Computed values

[HSE06] LiBaTeF [P4/nmm]: calculated smallest direct band-gap energy Eg,dir = 3.39 eV
[r2SCAN+U] K2NiAlF6 [I4/mmm]: calculated smallest direct band-gap energy Eg,dir = 2.21 eV
[PBE] ZrK₂Se₃ [C2/m]: calculated smallest direct band-gap energy Eg,dir = 1.85 eV
[HSE06+D3] Mg2SeBr2 [R-3m]: calculated smallest direct band-gap energy Eg,dir = 4.46 eV, theoretical density = 4.15 g/cm^3, energy above the lowest-energy combination of other phases = 7 meV/atom
[HSE06] MgSO₄ [P-43m]: calculated smallest direct band-gap energy Eg,dir = 7.89 eV, theoretical density = 3.13 g/cm^3; vs lab value: MgSO4 (orthorhombic): density 2.908 g/cm³ (calculated crystallographic density)
[HSE06] NaScTi2O6 [R3]: calculated smallest direct band-gap energy Eg,dir = 5.23 eV
[r2SCAN+U+rVV10] V₃Cu₂Na₃F₂₂ [P-1]: calculated smallest direct band-gap energy Eg,dir = 0.52 eV
[HSE06] BaCl₂O₄ [Pmn2₁]: calculated smallest direct band-gap energy Eg,dir = 6.95 eV